First-principles data

crystal & space group & method & result \\
\hline
Sc4Pt4Bi3Sb & P-43m & r2SCAN & mean linear thermal expansion coefficient at 300 K 9.285 10⁻⁶/K; mean Grüneisen parameter at 300 K 1.781; heat capacity at constant pressure at 300 K 290.2 J/(mol K); entropy at 298.15 K 449.0 J/(mol K) \\
V3MoO6 & R3 & harmonic phonons (r²SCAN+U, with PBEsol+U's Born charges) & zero-point energy by r2SCAN+U 68.5 meV per atom; vibrational entropy at 298 K by r2SCAN+U 167 J/(mol K); harmonic heat capacity at 298 K by r2SCAN+U 190 J/(mol K) \\
Ti2AuAl & I4/mmm & PBEsol+DMFT & electronic heat capacity coefficient γ 19.824 mJ/(mol K²) \\
HfZrNbAu & P4mm & r2SCAN & energy above hull 54 meV/atom; cohesive energy 5.77 eV/atom; states at Fermi level 0.91 per eV per atom; unenhanced Sommerfeld coefficient 8.56 mJ/(mol K²); density 11.77 g/cm³; formation energy with spin-orbit coupling -0.311 eV/atom \\
K3LiMn2Br9 & P-3m1 & r²SCAN+U+rVV10 & energy above hull 54 meV/atom; states at Fermi level 0.12 per eV per atom; unenhanced Sommerfeld coefficient 4.3 mJ/(mol K²); density 3.70 g/cm³ \\
Ca5Ag5Zn2 & C2/m & r2SCAN & energy above hull 48 meV/atom; cohesive energy 2.56 eV/atom; states at Fermi level 0.51 per eV per atom; unenhanced Sommerfeld coefficient 14.5 mJ/(mol K²); density 4.87 g/cm³ \\
Ba12Rh2Au5 & C2/m & r2SCAN & energy above hull 47 meV/atom; cohesive energy 3.24 eV/atom; states at Fermi level 0.63 per eV per atom; unenhanced Sommerfeld coefficient 28.1 mJ/(mol K²); density 5.71 g/cm³; formation energy with spin-orbit coupling -0.470 eV/atom \\
LaCdSbO & P4/nmm & r2SCAN & vibrational entropy (50 K) 24.0 J/(mol K); vibrational entropy (100 K) 61.2 J/(mol K); vibrational entropy (200 K) 115.2 J/(mol K); vibrational entropy (298 K) 151.6 J/(mol K); vibrational entropy (600 K) 218.8 J/(mol K); vibrational entropy (1000 K) 269.2 J/(mol K) \\
YZrCu4Si4 & P4/mmm & r2SCAN & energy above hull 12 meV/atom; cohesive energy 4.96 eV/atom; states at Fermi level 0.22 per eV per atom; unenhanced Sommerfeld coefficient 5.3 mJ/(mol K²); density 6.10 g/cm³ \\
Sc3Hf4NbN8 & R-3m & r2SCAN & energy above hull 34 meV/atom; cohesive energy 7.11 eV/atom; states at Fermi level 0.25 per eV per atom; unenhanced Sommerfeld coefficient 9.4 mJ/(mol K²); density 9.62 g/cm³; formation energy with spin-orbit coupling -1.967 eV/atom \\
Sc9ZrIn2 & P4/mmm & r2SCAN & energy above hull 41 meV/atom; cohesive energy 4.11 eV/atom; states at Fermi level 0.78 per eV per atom; unenhanced Sommerfeld coefficient 22.1 mJ/(mol K²); density 4.26 g/cm³ \\
Ba6Ag3N & P21/c & r2SCAN & energy above hull 65 meV/atom; cohesive energy 2.84 eV/atom; states at Fermi level 0.66 per eV per atom; unenhanced Sommerfeld coefficient 15.7 mJ/(mol K²); density 4.99 g/cm³ \\